Simulation summary

compound & symmetry & method & remark & result \\
\hline
rhombohedral Zn$_5$S$_4$Te & R3m & r2SCAN+SOC & - & cell volume V (hexagonal axes) 637.4 Å³; number of formula units Z 3; volume per atom 21.25 Å³ \\
cubic Zr$_3$MgC & Pm-3m & PET-MAD-S 1.6 (machine-learned potential) & - & cell volume V (Z = 1) 96.72 Å³; volume per atom 19.34 Å³ \\
rhombohedral Ti$_2$Li$_2$ON$_2$ & R-3m & r²SCAN & - & cell volume V (hexagonal axes, Z = 3) 189.6 Å³ \\
double perovskite cesium sodium scandium chloride & - & r2SCAN+rVV10 & - & cell volume V 1127 Å³; number of formula units Z 4; volume per atom 28.17 Å³ \\
monoclinic AlScYN$_3$ & C2/m & PET-MAD-S 1.6 (machine-learned potential) & - & cell volume V (Z = 4) 279.0 Å³ \\
trigonal Hg$_3$MgSe$_3$Te & P3m1 & AM05 & - & cell volume V 243.1 Å³; number of formula units Z 1 \\
Ca2PtO4 & Imma & PET-MAD-S 1.6 (machine-learned potential) & - & cell volume V 394.6 Å³; number of atoms in the cell 28; volume per atom 14.09 Å³ \\
orthorhombic Al$_6$RuCu$_5$ & Cmmm & r²SCAN & - & cell volume V 310.8 Å³; number of atoms in the cell 24 \\
tetragonal Al$_6$NbTa & P4/mmm & PBEsol & - & cell volume V 124.7 Å³; number of formula units Z 1 \\
wurtzite beryllium monosulfide & - & PBE & - & cell volume V 58.06 Å³; number of formula units Z 2; volume per atom 14.52 Å³ \\
triclinic MoAgPO$_4$F$_2$ & P-1 & r2SCAN+U & - & cell volume V (Z = 8) 984.2 Å³ \\
orthorhombic RuV$_2$ & Cmcm & r²SCAN & - & cell volume V 158.4 Å³; number of atoms in the cell 12 \\
orthorhombic RuLa$_4$ & Pnma & r2SCAN+rVV10 & - & cell volume V 632.8 Å³; number of formula units Z 4 \\
orthorhombic In$_4$NSb$_3$ & Amm2 & LDA & - & cell volume V (16 atoms) 447.8 Å³; volume per atom 27.99 Å³ \\
monoclinic SnGaBrCl$_2$ & P2$_1$/m & r2SCAN+rVV10 & - & cell volume V 324.7 Å³; number of formula units Z 2 \\
In3As2Sb & P31m & r²SCAN & - & cell volume V 368.0 Å³; number of formula units Z 2; volume per atom 30.66 Å³ \\
rhombohedral Rh$_3$ScSi$_7$ & R-3c & r²SCAN & - & cell volume V (hexagonal axes) 962.9 Å³; number of atoms in the cell 66; volume per atom 14.59 Å³ \\
monazite praseodymium(III) phosphate & - & r²SCAN & - & cell volume V 300.5 Å³; number of formula units Z 4; volume per atom 12.52 Å³ \\
alpha-silver orthovanadate & - & r2SCAN0 & - & cell volume V 470.4 Å³; number of atoms in the cell 32; volume per atom 14.70 Å³ \\
tetragonal NbInNa$_2$O$_4$ & I-42m & MACE-MPA-0 (machine-learned potential) & doubtful: it relaxed to a cell whose proportions differ from the given one's by over 8% & cell volume V (Z = 2) 289.7 Å³ \\
triclinic SnGeSi$_2$O$_8$ & P1 & PBEsol+D3 & - & cell volume V 182.8 Å³; number of formula units Z 1 \\
tetragonal Zn$_2$TeSe & P-4m2 & PBE & - & cell volume V 106.0 Å³; number of formula units Z 1; volume per atom 26.49 Å³ \\
trigonal ordered Mg$_{0.5}$Zn$_{0.5}$O & P3m1 & rigid-ion Morse (force field) & - & cell volume V 111.4 Å³; number of atoms in the cell 12 \\
monoclinic CoC$_4$N$_2$H$_8$O$_4$ & C2/m & HSE06+D3 & - & cell volume V 327.8 Å³; number of formula units Z 2 \\
rhombohedral Zn$_3$CuRbS$_4$ & R3m & HSEsol & - & cell volume V (hexagonal axes, 27 atoms) 545.9 Å³ \\
Cu3Au-type Pt$_3$In & - & AM05 & - & cell volume V (Z = 1) 63.18 Å³ \\
Ta3Cu & P4/mmm & HSE06 & - & cell volume V 66.39 Å³; number of atoms in the cell 4 \\
tetragonal Ga$_2$CdCoSr & P4/mmm & LDA & - & cell volume V 100.3 Å³; number of atoms in the cell 5 \\
monoclinic ordered YTa$_{0.5}$Nb$_{0.5}$O$_4$ & P2 & MACE-MPA-0+D3(BJ) (machine-learned potential) & - & cell volume V 149.4 Å³; number of atoms in the cell 12 \\
triclinic Pd$_{14}$Te & P-1 & r²SCAN & - & cell volume V (Z = 2) 462.3 Å³ \\
orthorhombic divanadium nitride (V$_2$N) & Pbcn & r²SCAN & - & cell volume V 123.8 Å³; number of atoms in the cell 12 \\
monoclinic Sn$_2$Hg$_2$Sr & C2/m & r²SCAN & - & cell volume V (Z = 4) 567.2 Å³ \\